DFT results

We ran r2SCAN+D4 on monoclinic GeWO4 (Cc) and found that its volume of the unit cell (24 atoms) is 310.1 Å³.
When rhombohedral MoNaN2 (R3m) is calculated with DFT (r2SCAN), the cell volume (hexagonal axes, 12 atoms) is 132.6 Å³.
When Y5ZrN6 (C2/m) is calculated with DFT (r2SCAN), the unit cell volume (Z = 2) is 338.2 Å³ and the volume per atom is 14.09 Å³.
We ran DFT (r2SCAN) on NiSn4 (P3121) and found that its unit-cell volume (Z = 3) is 343.7 Å³ and its volume per atom is 22.91 Å³.
We ran DFT (PBE) on cubic AlAgRuNb (F-43m) and found that its unit cell volume is 256.2 Å³, its number of atoms in the cell is 16 and its volume per atom is 16.01 Å³.
We ran DFT (r2SCAN) on Cu2InAlSe2S2 (P1) and found that its unit cell volume is 170.6 Å³ and its number of formula units Z is 1.
We ran DFT (r2SCAN) on trigonal Ti6CO2 (P-31m) and found that its volume of the unit cell is 111.3 Å³, its number of atoms in the cell is 9 and its volume per atom is 12.37 Å³.
When triclinic Ti2GeO6 (P-1) is calculated with DFT (r2SCAN), the unit cell volume (Z = 2) is 241.2 Å³ and the volume per atom is 13.40 Å³.
When tetragonal Yb5As2Te (I4/mcm) is calculated with DFT (PBE), the cell volume (32 atoms) is 864.0 Å³.
We ran r2SCAN+rVV10 on PbH4Se (Cmcm) and found that its cell volume V (Z = 4) is 409.9 Å³.
When BaSnS3 (Pnma) is calculated with hybrid DFT (HSE06), the unit cell volume is 494.2 Å³ and the number of atoms in the cell is 20.
We ran PET-OMat-S (machine-learned potential) on triclinic Cu2SrSiS3Se (P1) and found that its unit cell volume (Z = 1) is 173.1 Å³ and its volume per atom is 21.63 Å³.
When tetragonal ZnReNb2 (P4/mmm) is calculated with BLYP, the volume of the unit cell (Z = 1) is 68.94 Å³.
When orthorhombic SnZnS2 (Imma) is calculated with rev-vdW-DF2, the volume of the conventional unit cell (16 atoms) is 386.6 Å³.
We ran DFT (PBEsol) on cubic SnFeMnV (F-43m) and found that its unit cell volume (Z = 4) is 205.7 Å³.
We ran DFT (PBEsol) on Mg2Cd3ZnTe6 (P-4m2) and found that its unit cell volume is 393.4 Å³ and its number of formula units Z is 1.
When hcp metallic rhodium is calculated with DFT (PBE), the volume of the unit cell (2 atoms) is 28.23 Å³.
We ran r2SCAN+D3(BJ) on trigonal SiSe2 (silicon(IV) selenide) (P-3m1) and found that its cell volume is 64.42 Å³ and its number of formula units Z is 1.
When cubic IrRu15Si16 (Fm-3m) is calculated with DFT (r2SCAN), the unit cell volume (128 atoms) is 1591 Å³.
We ran DFT (r2SCAN) on VCu3 (P63/mmc) (remark: not the ground state) and found that its cell volume is 99.11 Å³ and its number of formula units Z is 2.
When Mo3Ir (Pm-3n) is calculated with MACE-MPA-0 (machine-learned potential), the volume of the unit cell is 121.8 Å³, the number of atoms in the cell is 8 and the volume per atom is 15.23 Å³.
We ran SevenNet-l3i5 (machine-learned potential) on SrHfO2F2 (R3m) and found that its cell volume V (hexagonal axes) is 244.0 Å³, its number of formula units Z is 3 and its volume per atom is 13.56 Å³.
We ran DFT (LDA) on CdI2-type platinum(IV) selenide and found that its unit cell volume is 58.41 Å³ and its number of atoms in the cell is 3.
We ran hybrid DFT (HSE06) on orthorhombic W5MoNb6 (Imm2) and found that its unit cell volume is 397.4 Å³ and its number of formula units Z is 2.